Computed values

r2SCAN gives MgGdBO4 (Pnma) (remark: the magnetic order is undecided) a total spin moment of 0.00 μB per formula unit. r2SCAN gives BeFe3Zr3Si2 (P-62m) (remark: the magnetic order is undecided) a total spin moment of 6.42 μB per formula unit. r2SCAN gives Zn2Bi9Br9 (P321) a net moment of 0.00 μB/formula unit. r2SCAN predicts that HfBeMgO4 (Pnma) has a total magnetic moment of 0.00 μB per formula unit. r2SCAN gives Li2ZnSi (P63/mmc) a magnetic moment of 0.00 μB per formula unit. r2SCAN+rVV10 predicts that Ir4Fe (R-3m) (remark: another spin order may be lower) has a magnetic moment per formula unit of 3.09 μB. HSE06+D3 gives Fe2O3 (C2/c) a total magnetic moment per formula unit of 0.00 μB. PBE gives FeTa3 (Fm-3m) a total magnetic moment per formula unit of 0.32 μB. rVV10 gives Mn2AsBr (P3m1) a magnetic moment of 0.01 μB per formula unit. r2SCAN+rVV10 predicts that Ge5Te4S (Imm2) has a magnetic moment per formula unit of 0.00 μB. r2SCAN gives Li4PdCrO6 (C2) a total magnetic moment of 2.00 μB per formula unit. r2SCAN predicts that cesium hexafluoroantimonate (R-3) has a net moment per formula unit of 0.00 μB. HSE06 gives Ni4ZrSb (F-43m) a magnetic moment of 1.22 μB per formula unit. r2SCAN gives Mn2FeO4 (I41/amd) a magnetic moment of 4.00 μB per formula unit. r2SCAN+rVV10 predicts that Pb2TlNb5Te2 (P4/mmm) has a net magnetic moment of 0.00 μB per formula unit. r2SCAN+rVV10 gives Ga2Au2Ba (I4/mmm) a total spin moment of 0.00 μB/formula unit.